BEEF-vdW run on YTaS4 (P2/m, no. 10) finished: directional harmonic mean hole mass ⟨1/mh*⟩⁻¹ = 0.371 m_e
r²SCAN run on Rb2NaBi (P6_3/mmc, no. 194) finished: directional harmonic mean hole mass ⟨1/mh*⟩⁻¹ = 0.661 m_e, shear modulus (VRH average) = 7.83 GPa, Young's modulus E in the Hill approximation = 19.37 GPa, elastic constant C11 = 25.57 GPa, elastic constant C12 = 7.92 GPa
SCAN run on wolframite-type MgWO4 (P2/c), -1.5% uniaxial strain along [010] (remark: doubtful) finished: directional harmonic mean hole mass ⟨1/mh*⟩⁻¹ = 3.997 m_e
PBEsol+D3 run on LiCuInAlSe4 (I-4) finished: directional harmonic mean hole mass ⟨1/mh*⟩⁻¹ = 0.492 m_e, enthalpy of mixing ΔH_mix from the I-4 end members Cu2InAlSe4 and Li2InAlSe4 = 5.261 meV per atom